First-principles data

Q: What does r2SCAN, quasi-harmonic to first order give for Bi$_{2}$SrO$_{6}$ [P$\bar{3}$1m, no. 162]?
A: The r²SCAN orientation-averaged coefficient of linear thermal expansion at room temperature is 6.7 ppm/°C, the mean linear CTE (300–1000 K, r2SCAN) is 7.9 ppm/°C, the thermodynamic Gruneisen parameter γ$_{th}$ at room temperature from the r2SCAN meta-GGA is 0.70 and the r2SCAN thermal pressure coefficient at room temperature is 1.44 MPa/K.